| Compound | Symmetry | Functional | Result |
|---|---|---|---|
| SrVF6 | #2 | HSE06 hybrid DFT | electronic dielectric constant 2.50; refractive index (RI) 1.58; Δn 0.049; reflectivity below the band gap 0.051; electronic polarizability 7.97 Å³ per formula unit |
| CuPbSeTe | #31 | DFT-LDA | atomic volume 26.2 Å³ per atom |